C26H34O8 (No. 1) by r²SCAN+rVV10 → volume of the conventional unit cell 561.7 Å³, number of atoms in the cell 68
KPt2Bi (No. 194) by r2SCAN meta-GGA → volume of the conventional unit cell 227.8 Å³, number of atoms in the cell 8, volume per atom 28.48 Å³
ZrPdIn (No. 194) by SevenNet-l3i5 (machine-learned potential) → volume of the conventional unit cell 116.1 Å³, number of formula units Z 2, volume per atom 19.35 Å³
RbCd4P2Bi (No. 12) by PET-OMAD-S (machine-learned potential) → volume of the conventional unit cell 436.7 Å³, number of atoms in the cell 16
In2AlSb3 (Cmcm) by MACE-MPA-0 (machine-learned potential) (remark: doubtful: it relaxed to a cell whose proportions differ from the given one's by over 8%) → volume of the conventional unit cell 644.3 Å³, number of atoms in the cell 24, volume per atom 26.85 Å³
ScTiB4 (P6/mmm) by r2SCAN meta-GGA → volume of the conventional unit cell 55.44 Å³, number of atoms in the cell 6, volume per atom 9.240 Å³
LaFeGe (No. 109) by HSE06 hybrid DFT (remark: not the ground state) → volume of the conventional unit cell 282.1 Å³, number of formula units Z 4
YPt2In (P21/m) by PET-MAD-S 1.6 (machine-learned potential) → volume of the conventional unit cell (Z = 2) 161.8 Å³
AgIn3As2Se2 (No. 115) by r²SCAN+rVV10 → volume of the conventional unit cell (8 atoms) 223.1 Å³
ZrPt5 (Cmmm) by SevenNet-0 (machine-learned potential) → volume of the conventional unit cell (Z = 2) 197.2 Å³, volume per atom 16.43 Å³
hexagonal Co2Ge (P63/mmc) by PET-OMat-S (machine-learned potential) → volume of the conventional unit cell (Z = 2) 69.44 Å³
CoPdSi4 (No. 166) by PET-OMat-S (machine-learned potential) → volume of the conventional unit cell (hexagonal axes) 259.4 Å³, number of formula units Z 3